Calculations on orthorhombic lead(II) oxide (space group Cmce, #64) with r²SCAN+rVV10 yield a cell volume of 351.4 Å³ and a number of atoms in the cell of 16. Calculations on orthorhombic Mn<sub>2</sub>Ni<sub>5</sub>Ge (manganese nickel germanide) (space group Pbam, #55) with DFT (r2SCAN) yield a cell volume of 186.1 Å³, a number of formula units Z of 2 and a volume per atom of 11.63 Å³. Calculations on triclinic VGaSi<sub>2</sub> (vanadium gallium silicide) (space group P-1, #2) with DFT (r2SCAN) yield a cell volume (48 atoms) of 693.1 Å³. With rev-vdW-DF2, we obtain for monoclinic MoPtSe<sub>3</sub>Te (space group Cm, #8) a cell volume of 265.9 Å³ and a number of atoms in the cell of 12.